Calculated properties

Within DFT (r2SCAN), rhombohedral ScRhF6 (space group R-3) is found to have a formation energy of -3.01 eV/atom. monoclinic IrIn4S2 (space group C2/m) was studied in r2SCAN+rVV10, where its wavelength (dip in reflectance) equals 550 nm and its reflectance (dip in reflectance) equals 33 %.